DFT results

When barium aluminum antimonide (Ba₃Al₂Sb₄) (Pnma) (temperature: 900, doping: 19) is calculated with r2SCAN's bands with HSE06's correction to the gap (with spin-orbit coupling), the calculated E_g with SOC (negative values indicate band overlap) is 0.92 eV.